Simulation summary

crystal & symmetry & method & states at the Fermi level [per eV per atom] \\
\hline
Mn4Ni4GeSi3 & #6 & r²SCAN & 0.29 \\
LaY2Pt9 & #166 & r²SCAN & 0.76 \\
YFe2AsN & #63 & r²SCAN & 0.27 \\
Ti6Sn2Sb & #189 & r²SCAN & 0.47 \\